## C6H4Br2 in P21/c
r2SCAN+rVV10 results
isochoric heat capacity (50 K): 44 J/(mol K)
isochoric heat capacity (100 K): 68 J/(mol K)
isochoric heat capacity (200 K): 102 J/(mol K)
isochoric heat capacity (298 K): 132 J/(mol K)
isochoric heat capacity (600 K): 200 J/(mol K)
isochoric heat capacity (1000 K): 244 J/(mol K)

## KVO₂(SeO₄)·3H₂O in P2₁
r²SCAN results
isochoric heat capacity (50 K): 58 J/(mol K)
isochoric heat capacity (100 K): 126 J/(mol K)
isochoric heat capacity (200 K): 214 J/(mol K)
isochoric heat capacity (298 K): 266 J/(mol K)
isochoric heat capacity (600 K): 344 J/(mol K)
isochoric heat capacity (1000 K): 383 J/(mol K)